{"formula": "rhombohedral BiPTe3", "sg": "R3m, No. 160", "xc": "TASK", "remark": "doubtful", "harmonic average of the effective mass of holes over crystal directions [m0]": 0.250}
{"formula": "tetragonal germanium diselenide", "sg": "I-42d, No. 122", "case": "under 6 GPa", "xc": "mBJ", "harmonic average of the effective mass of holes over crystal directions [m0]": 0.400}
{"formula": "tetragonal Cs2AgCl7", "sg": "I4/mmm, No. 139", "xc": "PBEsol", "remark": "doubtful", "harmonic average of the effective mass of holes over crystal directions [m0]": 0.821}
{"formula": "monoclinic tin(IV) sulfide", "sg": "P21/c, No. 14", "xc": "r2SCAN+rVV10", "harmonic average of the effective mass of holes over crystal directions [m0]": 0.780}
{"formula": "monoclinic ordered In0.75Ga0.25Te0.25Se0.75", "sg": "Pm, No. 6", "xc": "r2SCAN+rVV10", "harmonic average of the effective mass of holes over crystal directions [m0]": 0.227}
{"formula": "monoclinic In2Ga4Te5Se", "sg": "Cm, No. 8", "xc": "rev-vdW-DF2", "harmonic average of the effective mass of holes over crystal directions [m0]": 0.215}
{"formula": "Be2SSe", "sg": "I-42d", "case": "-3% biaxial strain in the (100) plane, other dimensions held", "xc": "r2SCAN", "harmonic average of the effective mass of holes over crystal directions [m0]": 0.473, "elastic strain energy [meV/atom]": 19.85, "average in-plane stress (tensile positive) [GPa]": -7.023}
{"formula": "Pb3GeSe4", "sg": "C2/m", "xc": "r2SCAN+rVV10", "remark": "doubtful: the gap is so narrow that the bands may be inverted", "harmonic average of the effective mass of holes over crystal directions [m0]": 0.381}
{"formula": "triclinic InPSSe3", "sg": "P1, No. 1", "xc": "r2SCAN-L", "harmonic average of the effective mass of holes over crystal directions [m0]": 0.784}
{"formula": "trigonal H2Ca2O3", "sg": "P-3m1, No. 164", "case": "uniaxial [11-20] strain of -0.8%", "xc": "LDA", "remark": "doubtful", "harmonic average of the effective mass of holes over crystal directions [m0]": 1.433}
{"formula": "cubic strontium nitride fluoride", "sg": "Fd-3m, No. 227", "xc": "PBEsol", "remark": "doubtful", "harmonic average of the effective mass of holes over crystal directions [m0]": 5.282}
{"formula": "cubic Cs2KIrO6", "sg": "Fm-3m, No. 225", "xc": "PBEsol", "remark": "doubtful", "harmonic average of the effective mass of holes over crystal directions [m0]": 4.996}
{"formula": "ScSeCl", "sg": "Pmmn", "xc": "rev-vdW-DF2", "remark": "doubtful", "harmonic average of the effective mass of holes over crystal directions [m0]": 0.529}
{"formula": "monoclinic C10H12N2", "sg": "P21/c, No. 14", "case": "under 2 GPa", "xc": "PBEsol+D3(BJ)", "harmonic average of the effective mass of holes over crystal directions [m0]": 1.549}
{"formula": "orthorhombic CsMg3ZnPAs2", "sg": "Pmm2, No. 25", "xc": "vdW-DF3-opt2", "harmonic average of the effective mass of holes over crystal directions [m0]": 0.390}
{"formula": "trigonal KBaBiI6", "sg": "P312, No. 149", "xc": "AK13", "remark": "doubtful", "harmonic average of the effective mass of holes over crystal directions [m0]": 7.521}
{"formula": "monoclinic BaZrPbO5", "sg": "C2/c, No. 15", "xc": "PBEsol", "harmonic average of the effective mass of holes over crystal directions [m0]": 0.676}
{"formula": "tetragonal ZnGa2ZrN4", "sg": "I-4, No. 82", "xc": "r2SCAN", "remark": "doubtful", "harmonic average of the effective mass of holes over crystal directions [m0]": 1.069}
{"formula": "tetragonal calcium silicon nitride", "sg": "P4/nmm, No. 129", "xc": "MGGAC", "remark": "doubtful", "harmonic average of the effective mass of holes over crystal directions [m0]": 0.892}
{"formula": "monoclinic CCl3F3Si", "sg": "C2/m, No. 12", "xc": "r2SCAN+rVV10+SOC", "remark": "doubtful", "harmonic average of the effective mass of holes over crystal directions [m0]": 2.566}
{"formula": "rhombohedral Hf3SnO8", "sg": "R-3m, No. 166", "case": "under 15 GPa", "xc": "WC", "harmonic average of the effective mass of holes over crystal directions [m0]": 0.882}
{"formula": "trigonal ordered CuGa0.5Al0.5O2", "sg": "P-3m1, No. 164", "xc": "PBEsol", "remark": "doubtful: two programs disagree under PBEsol", "harmonic average of the effective mass of holes over crystal directions [m0]": 3.927}
{"formula": "AuAgCl6", "sg": "P312", "xc": "r2SCAN+SOC", "remark": "doubtful: the gap is so narrow that the bands may be inverted", "harmonic average of the effective mass of holes over crystal directions [m0]": 0.884}
{"formula": "tetragonal ordered GaP0.25As0.25Sb0.5", "sg": "P-4m2, No. 115", "xc": "r2SCAN", "harmonic average of the effective mass of holes over crystal directions [m0]": 0.087}
{"formula": "FeC4O4", "sg": "Ibam", "xc": "rev-vdW-DF2", "harmonic average of the effective mass of holes over crystal directions [m0]": 2.425}
{"formula": "monoclinic Te2O2SeS", "sg": "Pm, No. 6", "case": "+2% equibiaxial strain in (001)", "xc": "TASK", "harmonic average of the effective mass of holes over crystal directions [m0]": 0.960, "median of the energy distribution of optical transitions [eV]": 5.031}
{"formula": "triclinic RbLi2BiBr5Cl", "sg": "P1, No. 1", "xc": "PBEsol", "remark": "doubtful", "harmonic average of the effective mass of holes over crystal directions [m0]": 1.920}
{"formula": "monoclinic Ag2SbInTe4", "sg": "C2, No. 5", "case": "lattice parameters set to Ag2SbGaTe4 values", "xc": "PBEsol", "remark": "doubtful", "harmonic average of the effective mass of holes over crystal directions [m0]": 0.579}
{"formula": "RhC6N6H3", "sg": "P-31m", "xc": "MGGAC", "harmonic average of the effective mass of holes over crystal directions [m0]": 2.963}
{"formula": "trigonal CsKPdC2", "sg": "P3m1, No. 156", "xc": "PBEsol", "remark": "doubtful", "harmonic average of the effective mass of holes over crystal directions [m0]": 0.593}
{"formula": "trigonal Zn5HgSe3Te3", "sg": "P3m1, No. 156", "case": "under 1 GPa", "xc": "PBEsol", "harmonic average of the effective mass of holes over crystal directions [m0]": 0.153, "median of the energy distribution of optical transitions [eV]": 4.326}
{"formula": "CaAl2S4", "sg": "I422", "case": "+1.6% uniaxial strain along [100], other dimensions held", "xc": "HSEsol", "remark": "doubtful", "harmonic average of the effective mass of holes over crystal directions [m0]": 1.050}